Computed values

Hf10Ga6C (P-31m, No. 162) was studied in DFT (r2SCAN), where its worst-axis resistivity scaling figure of merit ρ_0 × λ equals 36.6 ×10⁻¹⁶ Ω m².
MgNi6Sn6 (P6/mmm, No. 191) was studied in DFT (r2SCAN), where its worst-axis resistivity scaling figure of merit ρ_0 × λ equals 20.6 ×10⁻¹⁶ Ω m².
Within DFT (r2SCAN), La2Pd4InSb3 (P-4m2, No. 115) is found to have a worst-axis resistivity scaling figure of merit ρ_0 × λ of 28.8 ×10⁻¹⁶ Ω m².
Within DFT (r2SCAN), Chevrel-phase CeMo6Se8 (R-3, No. 148) is found to have a worst-axis resistivity scaling figure of merit ρ_0 × λ of 88.7 ×10⁻¹⁶ Ω m² and a transport spin polarization P_t of 10 %.